| Formula | Symmetry | Method | K/μ | Longitudinal wave velocity [km s⁻¹] | Transverse acoustic velocity [km s⁻¹] | Average elastic wave velocity v_m [km s⁻¹] | Debye temperature [K] | κ_L,min [W/(m K)] |
|---|---|---|---|---|---|---|---|---|
| Na3GaSe3 | P21/c, no. 14 | r²SCAN+rVV10 | 2.46 | 3.28 | 1.69 | 1.89 | 193 | 0.44 |